Compound & Symmetry & Functional & Result \\
\hline
ZnFe$_5$O$_8$ & I$\bar{4}$m2, tetragonal & r2SCAN+U & energy separation between the spin-up and spin-down valence band maxima 1.52 eV; opposite-spin conduction band edge above the CBM 1.97 eV \\
Eu2PdH4 & Pnma & DFT-r2SCAN & bulk modulus 55 GPa \\